Cs3Sn2Cl7 (space group I4/mmm)
functional: r2SCAN+rVV10
mean electron mass: 0.34 m_e

NpSeI (space group Pmmn)
functional: r2SCAN+rVV10
mean electron mass: 2.90 m_e